When V2CSe2 (P-3m1) is calculated with r²SCAN+rVV10, the λ_dip (reflectance) is 400 nm and the R at the reflectance dip is 43 %.
When Ca2Ni2Ga (C2/c) is calculated with r2SCAN meta-GGA (remark: metallic, and in good metals electrons carry most of the heat), the B/G is 2.14, the longitudinal sound velocity is 4.79 km s⁻¹, the shear-wave speed cs is 2.57 km s⁻¹, the Debye sound velocity vD is 2.87 km s⁻¹, the Debye characteristic temperature is 320 K and the amorphous limit of the lattice thermal conductivity is 0.77 W m-1 K-1.